[PBE+U] CsRbMnHgF₆ (space group P4₂/mmc): cell volume (20 atoms) = 360.6 Å³
[PBEsol] SrSnS₂ (space group Pmm2): cell volume = 102.0 Å³, number of atoms in the cell = 4, volume per atom = 25.50 Å³
[r2SCAN] WNF (space group Pnma): cell volume = 149.2 Å³, number of atoms in the cell = 12, volume per atom = 12.43 Å³
[r2SCAN] CdHg3Se3Te (space group Amm2): cell volume = 495.1 Å³, number of atoms in the cell = 16, volume per atom = 30.94 Å³
[r2SCAN] LaSeO (space group Cmce): cell volume (Z = 8) = 503.0 Å³
[PBEsol] SnCSi₃ (space group Cm): cell volume = 354.2 Å³, number of atoms in the cell = 20
[r2SCAN] Mo₄Rh₅Zn (space group P4/mmm): cell volume = 142.7 Å³, number of formula units Z = 1, volume per atom = 14.27 Å³
[HSE06] silver orthoborate-I (space group R32): cell volume (hexagonal axes, 21 atoms) = 304.1 Å³, volume per atom = 14.48 Å³
[HSE06] CsRbK₂CuAs₂ (space group R3m): cell volume (hexagonal axes, 21 atoms) = 838.2 Å³, volume per atom = 39.91 Å³
[PET-OMat-S (machine-learned potential)] Ni3Sb (space group P63/mmc): cell volume = 103.1 Å³, number of formula units Z = 2, volume per atom = 12.88 Å³
[PET-OMAD-S (machine-learned potential)] strontium oxide (space group P6₃/mmc): cell volume = 66.16 Å³, number of formula units Z = 2, volume per atom = 16.54 Å³
[PBEsol] Au₆In₂Sn (space group C2/m): cell volume = 343.4 Å³, number of formula units Z = 2, volume per atom = 19.08 Å³
[r2SCAN] Sr₂PdH₄ (space group Pnma): cell volume = 405.7 Å³, number of formula units Z = 4
[PET-OMAD-S (machine-learned potential)] HgZn₃S₄ (space group P3m1): cell volume = 165.0 Å³, number of formula units Z = 1, volume per atom = 20.62 Å³
[r2SCAN] Ni3PdPt4Sn4 (space group Cm): cell volume (Z = 2) = 394.9 Å³
[r2SCAN] GdBiFe₂O₆ (space group Pmn2₁): cell volume = 234.4 Å³, number of atoms in the cell = 20, volume per atom = 11.72 Å³